DFT results

We ran Boltzmann equation in r2SCAN, with Bi's mass set to 121.8 on Bi₂Mg₄O₉ [No. 165] (temperature: 300, grain: 20, mass of: Bi, mass: 121.8) and found that its mean lattice thermal conductivity at 300 K by the Boltzmann equation in r2SCAN, with one element's mass changed is 8.87 W/(m K), its lattice thermal conductivity in its best direction at 300 K by the Boltzmann equation in r2SCAN, with one element's mass changed is 9.57 W/(m K), its lattice thermal conductivity in its worst direction at 300 K by the Boltzmann equation in r2SCAN, with one element's mass changed is 8.51 W/(m K), its ratio of the best direction's lattice thermal conductivity to the worst's at 300 K by the Boltzmann equation in r2SCAN, with one element's mass changed is 1.12, its mean lattice thermal conductivity with one isotope of each element at 300 K by the Boltzmann equation in r2SCAN, with one element's mass changed is 8.95 W/(m K) and its mean width of the phonons, as a share of their frequency, at 300 K by the Boltzmann equation in r2SCAN, with one element's mass changed is 1.30 %. When CaTa₂O₄ [No. 57] (temperature: 300, mass of: Ca, mass: 24.3) is calculated with Boltzmann equation in r2SCAN, with Ca's mass set to 24.3, the mean lattice thermal conductivity at 300 K by the Boltzmann equation in r2SCAN, with one element's mass changed is 40.10 W/(m K), the lattice thermal conductivity in its best direction at 300 K by the Boltzmann equation in r2SCAN, with one element's mass changed is 55.30 W/(m K), the lattice thermal conductivity in its worst direction at 300 K by the Boltzmann equation in r2SCAN, with one element's mass changed is 12.12 W/(m K), the ratio of the best direction's lattice thermal conductivity to the worst's at 300 K by the Boltzmann equation in r2SCAN, with one element's mass changed is 4.56, the mean lattice thermal conductivity with one isotope of each element at 300 K by the Boltzmann equation in r2SCAN, with one element's mass changed is 40.55 W/(m K) and the mean width of the phonons, as a share of their frequency, at 300 K by the Boltzmann equation in r2SCAN, with one element's mass changed is 0.55 %. When ZnGa₂SiN₄ [No. 121] (temperature: 300, grain: 20, mass of: Si, mass: 72.6) is calculated with Boltzmann equation in r2SCAN, with Si's mass set to 72.6, the mean lattice thermal conductivity at 300 K by the Boltzmann equation in r2SCAN, with one element's mass changed is 82.15 W/(m K), the lattice thermal conductivity in its best direction at 300 K by the Boltzmann equation in r2SCAN, with one element's mass changed is 87.46 W/(m K), the lattice thermal conductivity in its worst direction at 300 K by the Boltzmann equation in r2SCAN, with one element's mass changed is 79.50 W/(m K), the ratio of the best direction's lattice thermal conductivity to the worst's at 300 K by the Boltzmann equation in r2SCAN, with one element's mass changed is 1.10, the mean lattice thermal conductivity with one isotope of each element at 300 K by the Boltzmann equation in r2SCAN, with one element's mass changed is 88.29 W/(m K) and the mean width of the phonons, as a share of their frequency, at 300 K by the Boltzmann equation in r2SCAN, with one element's mass changed is 0.52 %. We ran Boltzmann equation in r2SCAN+rVV10, with Sn's mass set to 207.2 on 4H-tin disulfide [No. 186] (temperature: 300, mass of: Sn, mass: 207.2) and found that its mean lattice thermal conductivity at 300 K by the Boltzmann equation in r2SCAN, with one element's mass changed is 10.25 W/(m K), its lattice thermal conductivity in its best direction at 300 K by the Boltzmann equation in r2SCAN, with one element's mass changed is 14.59 W/(m K), its lattice thermal conductivity in its worst direction at 300 K by the Boltzmann equation in r2SCAN, with one element's mass changed is 1.58 W/(m K), its ratio of the best direction's lattice thermal conductivity to the worst's at 300 K by the Boltzmann equation in r2SCAN, with one element's mass changed is 9.22, its mean lattice thermal conductivity with one isotope of each element at 300 K by the Boltzmann equation in r2SCAN, with one element's mass changed is 10.66 W/(m K) and its mean width of the phonons, as a share of their frequency, at 300 K by the Boltzmann equation in r2SCAN, with one element's mass changed is 1.86 %.